Calculated properties

Sr₄Mn₃O₁₀ (space group Cmce), (010) slab, outermost layer O, subsurface Sr and Mn by r²SCAN+U => specific surface energy 0.89 J m-2
FeCoNi6 (space group Fm-3m), (100) surface by r2SCAN => specific surface energy 2.54 J m-2
Fe₅B₃ (space group I4/mcm), (103) slab by r2SCAN => specific surface energy 2.73 J m-2
GdHg₁₅Be₄AsSe₁₉ (space group P1), (10-1) slab by r²SCAN+rVV10 (remark: perhaps lowered by a distortion) => specific surface energy 0.39 J m-2
LaAgZn₂ (space group Pnma), (001) slab, 5.1 Å thick film by r2SCAN => specific surface energy 0.98 J m-2
La₂Al₂Se (space group R-3m), (10-11) slab, 14.9 Å thick film by SevenNet-0 (machine-learned potential) => specific surface energy 0.95 J m-2
PbY₂O₅ (space group Pnma), (010) slab by r2SCAN => specific surface energy 0.96 J m-2
uranium nitride chloride (space group P4/nmm), (100) slab, 3.8 Å thick film by HISS (remark: doubtful: it includes the strain energy of another functional's geometry) => specific surface energy 0.32 J m-2
Ba2Sc2O5 (space group Pbam), (100) surface, ending in O over BaSc and O by r2SCAN => specific surface energy 0.95 J m-2
TiPt₇ (space group I4/mmm), (100) slab, 7.8 Å thick film by PBEsol => specific surface energy 2.39 J m-2
NiIrGe2 (space group P21/m), (11-1) surface, no spin by r2SCAN => specific surface energy 1.49 J m-2
Mo3Mn (space group P4/nmm), (104) surface by r2SCAN => specific surface energy 2.65 J m-2